First-principles data

HfOSc₂ (#194) by SevenNet-0 (machine-learned potential) (remark: doubtful: it relaxed to a cell whose proportions differ from the given one's by over 8%) → unit cell volume 143.7 Å³, number of atoms in the cell 8
FeNi₅PdRe (#123) by MACE-MPA-0 (machine-learned potential) → unit cell volume 97.54 Å³, number of formula units Z 1, volume per atom 12.19 Å³
cubic cesium tin chloride (#221) by r2SCAN meta-GGA → unit cell volume (5 atoms) 172.4 Å³
ilmenite-type lithium tantalate (#148) by MACE-MPA-0 (machine-learned potential) → unit cell volume (hexagonal axes, Z = 6) 347.8 Å³
Al₂PSb (#160) by MACE-MPA-0 (machine-learned potential) → unit cell volume (hexagonal axes, 12 atoms) 296.6 Å³
Li₂NbO₆Ta (#148) by MACE-MPA-0+D3(BJ) (machine-learned potential) → unit cell volume (hexagonal axes) 323.3 Å³, number of formula units Z 3
Li2ZrCl6 (R-3) by rVV10 → unit cell volume (hexagonal axes) 606.1 Å³, number of formula units Z 3
Mo₂Ni (#225) by r2SCAN meta-GGA → unit cell volume 187.0 Å³, number of formula units Z 4
AgSbSe₄Sn₂ (#10) by r2SCAN+rVV10 → unit cell volume (Z = 1) 199.3 Å³, volume per atom 24.91 Å³
MnS (P63/mmc) by PET-OMat-S (machine-learned potential) → unit cell volume 60.39 Å³, number of atoms in the cell 4
FeTe₆Ti₃ (#148) by PET-OMat-S (machine-learned potential) → unit cell volume (hexagonal axes, 30 atoms) 730.7 Å³
C₃MoTaW (#156) by DFT (PBEsol) → unit cell volume 62.69 Å³, number of atoms in the cell 6
GeIrPtSi (#31) by DFT (PBE) → unit cell volume 124.9 Å³, number of formula units Z 2
FeO₆Sn₂Ta (#225) by DFT (PBEsol) (remark: not the ground state) → unit cell volume 500.0 Å³, number of formula units Z 4
LiRbSn₂ (#166) by r2SCAN+rVV10 → unit cell volume (hexagonal axes) 389.4 Å³, number of formula units Z 3
GaBiS2 (P2/c) by DFT (PBEsol) → unit cell volume (8 atoms) 177.4 Å³